Within r²SCAN, a dilute Sn impurity in Ag$_{20}$Au$_{15}$Sn (Pmm2) (remark: with the Sn on Ag) is found to have a dopant heat of solution ΔH$_{sol}$ of 0.14 eV, an enthalpy of solution of the dopant at saturation of 0.29 eV, a solute misfit volume ΔV of 5.4 Å3 and an E$_b$ (solute–vacancy) of 0.21 eV.